DFT results

Formula, Space group, System, Theory, Remark, Result
TaTiSi2C4, P3m1, -, MACE-MPA-0 (machine-learned potential), -, lowest optical phonon at the zone centre (negative if imaginary) 81.04 cm⁻¹
triclinic YLu5WO12, P1, -, r2SCAN, -, lowest optical phonon at the zone centre (negative if imaginary) 80.23 cm⁻¹; mean electronic relative permittivity 4.358; long-wavelength refractive index (mean over directions) 2.087
Mg2Al2Se3Te2, P-3m1, -, PET-OMAD-S+D3(BJ) (machine-learned potential), -, lowest optical phonon at the zone centre (negative if imaginary) 32.44 cm⁻¹; mean lattice thermal conductivity at 300 K 4.107 W/(m K); lattice thermal conductivity across the c axis at 300 K 5.265 W/(m K); lattice thermal conductivity along the c axis at 300 K 1.790 W/(m K); mean lattice thermal conductivity at 300 K with a single isotope of each element 4.234 W/(m K)
rhombohedral In2B2P3As, R3m, -, r2SCAN, -, lowest optical phonon at the zone centre (negative if imaginary) 33.70 cm⁻¹
ZrNb2WS8, P3m1, -, r2SCAN+D3(BJ), -, lowest optical phonon at the zone centre (negative if imaginary) 15.20 cm⁻¹
cubic TiNbAl4, F-43m, -, PET-MAD-S 1.6 (machine-learned potential), -, lowest optical phonon at the zone centre (negative if imaginary) 132.2 cm⁻¹
Eu2Cu2SiGe, P-6m2, on the lattice of Ca2Cu2SiGe, SevenNet-0 (machine-learned potential), -, lowest optical phonon at the zone centre (negative if imaginary) 65.28 cm⁻¹
tetragonal InP2O4Br, P4/mmm, -, MACE-MPA-0 (machine-learned potential), -, lowest optical phonon at the zone centre (negative if imaginary) -465.5 cm⁻¹
MgLaCu2Zn2, P-3m1, -, PBEsol, -, lowest optical phonon at the zone centre (negative if imaginary) 76.71 cm⁻¹
CaIrAl3, I4mm, -, PET-OMat-S (machine-learned potential), -, lowest optical phonon at the zone centre (negative if imaginary) 103.5 cm⁻¹
tetragonal Nb3CrMo4, P4/mmm, in the unit cell of Nb3TiMo4, PET-OMat-S (machine-learned potential), -, lowest optical phonon at the zone centre (negative if imaginary) 55.34 cm⁻¹
Mo2Rh3Ag3, Amm2, -, MACE-MPA-0 (machine-learned potential), -, lowest optical phonon at the zone centre (negative if imaginary) 34.37 cm⁻¹
AgCuCdSnSeS3, P1, "+3% biaxial strain in the (010) plane, other dimensions held", PBEsol, -, lowest optical phonon at the zone centre (negative if imaginary) 49.02 cm⁻¹
Rb2LaScS4, P2/m, -, MACE-MPA-0 (machine-learned potential), -, lowest optical phonon at the zone centre (negative if imaginary) 57.67 cm⁻¹
trigonal Cd2Hg4STe5, P3m1, uniaxial [1-100] strain of +0.5%, r2SCAN, -, lowest optical phonon at the zone centre (negative if imaginary) 13.49 cm⁻¹
orthorhombic PdNi2AgSn2, Cmmm, (100) plane strained biaxially by +2.4%, BEEF-vdW, -, lowest optical phonon at the zone centre (negative if imaginary) 18.98 cm⁻¹
NbW4Mo, C2/m, -, PET-OMAD-S (machine-learned potential), -, lowest optical phonon at the zone centre (negative if imaginary) 145.0 cm⁻¹
tetragonal RuZn2, P4/mmm, -, PBEsol, -, lowest optical phonon at the zone centre (negative if imaginary) 73.45 cm⁻¹; resistivity from phonons at 300 K (in the basal plane) 16.45 μΩ cm; resistivity from phonons at 300 K (along c) 16.55 μΩ cm; electron-phonon coupling constant λ 0.402; electrons' mean free path at 300 K 7.589 nm
monoclinic NiAlF6, C2/m, in the unit cell of PtAlF6, r2SCAN+rVV10, -, lowest optical phonon at the zone centre (negative if imaginary) 148.8 cm⁻¹
tetragonal LiCdPSe4, I-4, -, BEEF-vdW, doubtful: the result may have an error that comes from the set-up or the analysis, lowest optical phonon at the zone centre (negative if imaginary) 43.45 cm⁻¹
trigonal CaTlO6Br, P312, -, LDA, -, lowest optical phonon at the zone centre (negative if imaginary) 14.08 cm⁻¹
rhombohedral Ba2CuO2Br, R-3m, -, r2SCAN, -, lowest optical phonon at the zone centre (negative if imaginary) 44.83 cm⁻¹; mean lattice thermal conductivity at 300 K 4.235 W/(m K); lattice thermal conductivity across the c axis at 300 K 4.552 W/(m K); lattice thermal conductivity along the c axis at 300 K 3.600 W/(m K); mean lattice thermal conductivity at 300 K with a single isotope of each element 4.270 W/(m K)
orthorhombic In6P5N, C222, -, PBEsol, -, lowest optical phonon at the zone centre (negative if imaginary) 57.64 cm⁻¹
cubic VPd2Al, Fm-3m, -, HSE06, not the ground state, lowest optical phonon at the zone centre (negative if imaginary) 107.5 cm⁻¹
orthorhombic SnGeSi6, Pmm2, at a pressure of 4 GPa, PET-OMAD-S (machine-learned potential), -, lowest optical phonon at the zone centre (negative if imaginary) 56.16 cm⁻¹
H4SnP2F2, C2/m, -, HSE06+D3(BJ), -, lowest optical phonon at the zone centre (negative if imaginary) 70.49 cm⁻¹
CaCo2Ge2, I4/mmm, -, r2SCAN, -, lowest optical phonon at the zone centre (negative if imaginary) 153.0 cm⁻¹
tetragonal MnIrCu2, I4/mmm, -, HSE06, -, lowest optical phonon at the zone centre (negative if imaginary) 143.6 cm⁻¹
orthorhombic Ga3P2As, C222, -, r2SCAN, -, lowest optical phonon at the zone centre (negative if imaginary) 88.78 cm⁻¹; mean lattice thermal conductivity at 300 K 40.77 W/(m K); mean lattice thermal conductivity at 300 K with a single isotope of each element 41.95 W/(m K)
hexagonal TiNbSnC, P63mc, -, PET-MAD-S 1.6 (machine-learned potential), -, lowest optical phonon at the zone centre (negative if imaginary) 64.36 cm⁻¹
trigonal Cd6S2Se3Te, P3m1, -, Stillinger-Weber (force field), -, lowest optical phonon at the zone centre (negative if imaginary) 34.04 cm⁻¹
orthorhombic SiGe, Amm2, applied [100]–[001] shear of +4.5%, r2SCAN, -, lowest optical phonon at the zone centre (negative if imaginary) 75.59 cm⁻¹